Computed values

r2SCAN+D3(BJ) run on tetragonal RbZn2AsSe (I-4m2) finished: volume of the unit cell (Z = 2) = 279.5 Å³
r²SCAN run on RuCu2AlSi (P4mm) finished: volume of the conventional unit cell = 122.5 Å³, number of formula units Z = 2
LDA run on cubic Mg4SnPbO8 (F-43m) finished: unit cell volume (Z = 4) = 629.4 Å³
r²SCAN run on monoclinic Ca3B2N4 (C2/m) finished: unit cell volume = 245.0 Å³, number of formula units Z = 2
r²SCAN run on tetragonal SrNiGaGe2 (I4mm) finished: unit cell volume (10 atoms) = 190.6 Å³
r²SCAN run on MnFe2Ga3 (Cmmm) finished: volume of the conventional unit cell (12 atoms) = 158.9 Å³
r²SCAN run on rhombohedral ZnCrF6 (R-3) finished: cell volume (hexagonal axes) = 286.5 Å³, number of atoms in the cell = 24
r²SCAN run on trigonal Sr3P2 (P-3m1) (remark: doubtful: it relaxed to a cell whose proportions differ from the given one's by over 8%) finished: volume of the unit cell (5 atoms) = 158.2 Å³
HSE06 run on tetragonal ZrAlGa2 (P4/mmm) finished: unit cell volume (4 atoms) = 68.40 Å³
r²SCAN run on tetragonal Ca16Al24Cr3TaO64 (I-4) finished: unit cell volume (216 atoms) = 3210 Å³, volume per atom = 14.86 Å³
HSE06 run on SrTiO3 (R-3c) finished: unit cell volume (hexagonal axes, Z = 6) = 355.2 Å³, volume per atom = 11.84 Å³
GGA-PBEsol run on PdTe2 (Pa-3) finished: unit cell volume = 284.3 Å³, number of atoms in the cell = 12